Calculated properties

Within r2SCAN+rVV10, amorphous 76.5ZnO·23.5Ga<sub>2</sub>O<sub>3</sub> (remark: a learned potential made the glass) is found to have an electronic dielectric constant ε<sub>el</sub> of 3.89 and a static permittivity ε<sub>s</sub> of 13.8.